{"formula": "AcLi2CsSb2", "sg": "P-3m1, No. 164", "xc": "r2SCAN+rVV10 shifted to the HSE06 gap", "long-wavelength index of refraction": 2.89, "ε∞": 8.37, "refractive index at 589 nm": 4.14, "long-wavelength Δn": 0.049, "589 nm birefringence": 0.907, "E_onset (direct absorption, α = 1/μm) [eV]": 1.75}
{"formula": "CaBa2S2I2", "sg": "I4/mmm, No. 139", "xc": "r2SCAN+rVV10 shifted to the HSE06 gap", "long-wavelength index of refraction": 2.07, "ε∞": 4.27, "refractive index at 589 nm": 2.14, "long-wavelength Δn": 0.014, "589 nm birefringence": 0.014, "Abbe number Vd": 20}
{"formula": "CsSrNbS4", "sg": "P21/m", "xc": "r2SCAN+rVV10 shifted to the HSE06 gap", "long-wavelength index of refraction": 2.17, "ε∞": 4.72, "refractive index at 589 nm": 2.30, "long-wavelength Δn": 0.059, "589 nm birefringence": 0.075, "Abbe number Vd": 11}
{"formula": "C3H7NO4", "sg": "Pna21, No. 33", "xc": "r2SCAN+rVV10 shifted to the HSE06 gap", "long-wavelength index of refraction": 1.57, "ε∞": 2.46, "refractive index at 589 nm": 1.59, "long-wavelength Δn": 0.039, "589 nm birefringence": 0.044, "Abbe number Vd": 47}
{"formula": "Gd2Si2O7 (gadolinium disilicate)", "sg": "P21/c, No. 14", "xc": "r2SCAN shifted to the HSE06 gap", "long-wavelength index of refraction": 1.80, "ε∞": 3.22, "refractive index at 589 nm": 1.81, "long-wavelength Δn": 0.021, "589 nm birefringence": 0.021, "Abbe number Vd": 69}
{"formula": "Ra2MnO6H6", "sg": "P21/c, No. 14", "xc": "r2SCAN+U shifted to the HSE06 gap", "long-wavelength index of refraction": 1.74, "ε∞": 3.02, "refractive index at 589 nm": 1.76, "long-wavelength Δn": 0.007, "589 nm birefringence": 0.007, "Abbe number Vd": 48}
{"formula": "(H3O)2SnCl6·8H2O", "sg": "P21/c, No. 14", "xc": "r2SCAN+rVV10 shifted to the HSE06 gap", "long-wavelength index of refraction": 1.60, "ε∞": 2.57, "refractive index at 589 nm": 1.62, "long-wavelength Δn": 0.015, "589 nm birefringence": 0.016, "Abbe number Vd": 44}
{"formula": "RhCoZr2As2", "sg": "Pm, No. 6", "xc": "r2SCAN shifted to the HSE06 gap", "long-wavelength index of refraction": 3.92, "ε∞": 15.4, "refractive index at 589 nm": 4.96, "long-wavelength Δn": 0.019, "589 nm birefringence": 0.069, "E_onset (direct absorption, α = 1/μm) [eV]": 2.02}
{"formula": "C6H16F6N2OTi", "sg": "P-1, No. 2", "xc": "r2SCAN+rVV10 shifted to the HSE06 gap", "long-wavelength index of refraction": 1.56, "ε∞": 2.43, "refractive index at 589 nm": 1.57, "long-wavelength Δn": 0.007, "589 nm birefringence": 0.008, "Abbe number Vd": 67}
{"formula": "CoVP2O8", "sg": "P21/m, No. 11", "xc": "r2SCAN+U shifted to the HSE06 gap", "long-wavelength index of refraction": 1.93, "ε∞": 3.74, "refractive index at 589 nm": 2.04, "long-wavelength Δn": 0.250, "589 nm birefringence": 0.322, "E_onset (direct absorption, α = 1/μm) [eV]": 2.52}
{"formula": "CmOAt", "sg": "P4/nmm, No. 129", "xc": "r2SCAN+rVV10 shifted to the HSE06 gap", "long-wavelength index of refraction": 2.35, "ε∞": 5.52, "refractive index at 589 nm": 2.46, "long-wavelength Δn": 0.129, "589 nm birefringence": 0.155, "Abbe number Vd": 17}
{"formula": "KNa2Sn2Cl7", "sg": "Imm2", "xc": "r2SCAN+rVV10 shifted to the HSE06 gap", "long-wavelength index of refraction": 1.97, "ε∞": 3.87, "refractive index at 589 nm": 2.14, "long-wavelength Δn": 0.123, "589 nm birefringence": 0.268, "E_onset (direct absorption, α = 1/μm) [eV]": 2.50}
{"formula": "PuNpO6", "sg": "P-1, No. 2", "xc": "r2SCAN+rVV10 shifted to the HSE06 gap", "long-wavelength index of refraction": 2.39, "ε∞": 5.69, "refractive index at 589 nm": 2.57, "long-wavelength Δn": 0.274, "589 nm birefringence": 0.438, "E_onset (direct absorption, α = 1/μm) [eV]": 2.54}
{"formula": "PbSeO4", "sg": "I41/a", "xc": "r2SCAN shifted to the HSE06 gap", "long-wavelength index of refraction": 2.01, "ε∞": 4.05, "refractive index at 589 nm": 2.06, "long-wavelength Δn": 0.013, "589 nm birefringence": 0.012, "Abbe number Vd": 29, "measured": "PbSeO4 (P21/c): refractive index = 1.98 (at 589 nm, greatest principal value)"}
{"formula": "Pb2Eu2O7", "sg": "Fd-3m", "xc": "r2SCAN shifted to the HSE06 gap", "long-wavelength index of refraction": 2.20, "ε∞": 4.82, "refractive index at 589 nm": 2.34, "E_onset (direct absorption, α = 1/μm) [eV]": 2.45, "calculated offset of the absorption onset above the band gap [eV]": 0.22, "E_onset (direct absorption, α = 10/μm) [eV]": 3.55}
{"formula": "KEu(NH2)4", "sg": "C2/c", "xc": "r2SCAN shifted to the HSE06 gap", "long-wavelength index of refraction": 1.69, "ε∞": 2.86, "refractive index at 589 nm": 1.80, "long-wavelength Δn": 0.130, "589 nm birefringence": 0.243, "E_onset (direct absorption, α = 1/μm) [eV]": 2.50}
{"formula": "CaVC2O6", "sg": "R-3, No. 148", "xc": "r2SCAN+U shifted to the HSE06 gap", "long-wavelength index of refraction": 1.72, "ε∞": 2.97, "refractive index at 589 nm": 1.75, "long-wavelength Δn": 0.198, "589 nm birefringence": 0.214, "Abbe number Vd": 39}
{"formula": "C8H5BF3IO4", "sg": "P-1, No. 2", "xc": "r2SCAN+rVV10 shifted to the HSE06 gap", "long-wavelength index of refraction": 1.78, "ε∞": 3.17, "refractive index at 589 nm": 1.82, "long-wavelength Δn": 0.421, "589 nm birefringence": 0.467, "Abbe number Vd": 25}
{"formula": "BiTeO3F", "sg": "Pca21, No. 29", "xc": "r2SCAN shifted to the HSE06 gap", "long-wavelength index of refraction": 2.12, "ε∞": 4.51, "refractive index at 589 nm": 2.19, "long-wavelength Δn": 0.081, "589 nm birefringence": 0.092, "Abbe number Vd": 25}
{"formula": "Mo2RhCsO8", "sg": "P-3m1, No. 164", "xc": "r2SCAN shifted to the HSE06 gap", "long-wavelength index of refraction": 2.00, "ε∞": 4.00, "refractive index at 589 nm": 2.08, "long-wavelength Δn": 0.096, "589 nm birefringence": 0.138, "Abbe number Vd": 16}
{"formula": "Bi2AcLi2K", "sg": "P-3m1, No. 164", "xc": "r2SCAN shifted to the HSE06 gap + SOC", "long-wavelength index of refraction": 3.40, "ε∞": 11.5, "refractive index at 589 nm": 3.20, "long-wavelength Δn": 0.064, "589 nm birefringence": 0.014, "E_onset (direct absorption, α = 1/μm) [eV]": 1.00}
{"formula": "PbCsSbBr6", "sg": "P312, No. 149", "xc": "r2SCAN shifted to the HSE06 gap + SOC", "long-wavelength index of refraction": 2.04, "ε∞": 4.17, "refractive index at 589 nm": 2.17, "long-wavelength Δn": 0.017, "589 nm birefringence": 0.031, "Abbe number Vd": 9.8}
{"formula": "Bi14O36Se5", "sg": "C2, No. 5", "xc": "r2SCAN shifted to the HSE06 gap + SOC", "long-wavelength index of refraction": 2.22, "ε∞": 4.94, "refractive index at 589 nm": 2.31, "long-wavelength Δn": 0.080, "589 nm birefringence": 0.097, "Abbe number Vd": 19}
{"formula": "beta-caesium lead bromide", "xc": "r2SCAN+rVV10 shifted to the HSE06 gap", "long-wavelength index of refraction": 2.05, "ε∞": 4.20, "refractive index at 589 nm": 2.20, "long-wavelength Δn": 0.052, "589 nm birefringence": 0.109, "E_onset (direct absorption, α = 1/μm) [eV]": 2.50}
{"formula": "SrSeHI", "sg": "P63mc, No. 186", "xc": "r2SCAN+rVV10 shifted to the HSE06 gap", "long-wavelength index of refraction": 1.91, "ε∞": 3.63, "refractive index at 589 nm": 1.96, "long-wavelength Δn": 0.009, "589 nm birefringence": 0.015, "Abbe number Vd": 24}
{"formula": "Fe4Cs7Te8", "sg": "Cc, No. 9", "xc": "r2SCAN+rVV10 shifted to the HSE06 gap", "long-wavelength index of refraction": 2.40, "ε∞": 5.74, "refractive index at 589 nm": 2.61, "long-wavelength Δn": 0.021, "589 nm birefringence": 0.167, "E_onset (direct absorption, α = 1/μm) [eV]": 1.51}
{"formula": "C15H11BrO", "sg": "P-1, No. 2", "xc": "r2SCAN+rVV10 shifted to the HSE06 gap", "long-wavelength index of refraction": 1.91, "ε∞": 3.67, "refractive index at 589 nm": 2.03, "long-wavelength Δn": 0.611, "589 nm birefringence": 0.795, "Abbe number Vd": 8.8}
{"formula": "C4H10Bi", "sg": "P21/c", "xc": "r2SCAN shifted to the HSE06 gap + SOC", "long-wavelength index of refraction": 1.98, "ε∞": 3.92, "refractive index at 589 nm": 2.12, "long-wavelength Δn": 0.151, "589 nm birefringence": 0.268, "Abbe number Vd": 7.5}
{"formula": "C6H2PO2F5", "sg": "P21, No. 4", "xc": "r2SCAN+rVV10 shifted to the HSE06 gap", "long-wavelength index of refraction": 1.66, "ε∞": 2.75, "refractive index at 589 nm": 1.69, "long-wavelength Δn": 0.235, "589 nm birefringence": 0.260, "Abbe number Vd": 27}
{"formula": "Cd2BaK2O4", "sg": "C2/m, No. 12", "xc": "r2SCAN shifted to the HSE06 gap", "long-wavelength index of refraction": 1.86, "ε∞": 3.47, "refractive index at 589 nm": 1.93, "long-wavelength Δn": 0.189, "589 nm birefringence": 0.220, "Abbe number Vd": 14}
{"formula": "Np2ScCs3S6", "sg": "C2/m, No. 12", "xc": "r2SCAN+rVV10 shifted to the HSE06 gap", "long-wavelength index of refraction": 2.41, "ε∞": 5.83, "refractive index at 589 nm": 2.56, "long-wavelength Δn": 0.366, "589 nm birefringence": 0.396, "E_onset (direct absorption, α = 1/μm) [eV]": 1.67}
{"formula": "MgMn5CrP6O24", "sg": "P1, No. 1", "xc": "r2SCAN+U shifted to the HSE06 gap", "long-wavelength index of refraction": 1.79, "ε∞": 3.19, "refractive index at 589 nm": 1.88, "long-wavelength Δn": 0.115, "589 nm birefringence": 0.151, "E_onset (direct absorption, α = 1/μm) [eV]": 2.53}